DFT results

NiV₃O₈ (nickel vanadium oxide) (space group P1, triclinic) by r²SCAN+U -> average Bader charge of Ni 1.41 e, average Bader charge of V 2.31 e, average Bader charge of O -1.04 e
Ca2RuGa2 (space group Immm) by r2SCAN -> average Bader charge of Ca 1.35 e, average Bader charge of Ru -1.45 e, average Bader charge of Ga -0.63 e